Computed values

Task: estimate the r2SCAN meta-GGA result for Ni<sub>2</sub>SiP in Pbca, No. 61.
Answer: principal component of the electric field gradient at the silicon site 2.19 ×10²¹ V/m², (V<sub>xx</sub> − V<sub>yy</sub>)/V<sub>zz</sub> at the Si site 0.83, principal component of the electric field gradient at the phosphorus site 5.45 ×10²¹ V/m² and (V<sub>xx</sub> − V<sub>yy</sub>)/V<sub>zz</sub> at the P site 0.78